Computed values

[r²SCAN] Sr2Pb (Pnma): incompressibility = 25 GPa
[r²SCAN] hexagonal Nb4CaO11 (P6322, #182), neutral O vacancy (V_O), Wyckoff position 4f (1/3, 2/3, 0.03), O-rich conditions: unrelaxed defect formation energy = 5.20 eV, total moment difference (final − initial) = 0.0 μ_B
[HSE06] kyanite (Al2SiO5), Ti substituting for Al (Ti_Al), Wyckoff position 2i (0.45, 0.7, 0.7): zero-phonon energy for electron capture at a centre of charge +1 = 4.31 eV, reorganisation energy λ for electron capture by a centre of charge +1 = 1.28 eV, average phonon energy for electron capture in charge state +1 = 99 meV, lower bound to the Huang-Rhys S factor for electron capture at a centre in charge state +1 = 12.9, classical barrier for electron capture by multiphonon emission at a center of charge +1 = 1.80 eV, luminescence band maximum for radiative capture of an electron by the defect with charge +1 = 3.03 eV
[HSE06] RbAcSe2 (P63/mmc): calculated energy band gap = 3.34 eV
[PET-MAD-S 1.6 (machine-learned potential)] orthorhombic CoGe2 (cobalt digermanide) (Cmce, #64), biaxial ε∥ = +1.5%, (100) plane: softest optical mode frequency at q = 0 (negative if unstable) = 104.0 cm⁻¹
[r2SCAN+U] rhombohedral Fe4CoMgO8 (R3m, #160), temperature: 600 K: ω at 50% κph accumulation (100 nm grains) = 91 cm⁻¹, ω at 90% κph accumulation (100 nm grains) = 243 cm⁻¹
[r²SCAN] MgB2O4 (P21/c): shear modulus = 108 GPa, Young's modulus E = 265 GPa
[r²SCAN] tetragonal Nb2TiGe2 (P4/mbm, #127): lightness (L*) = 76, CIELAB red-green coordinate a* = 4, CIELAB b* = 2, C* = 4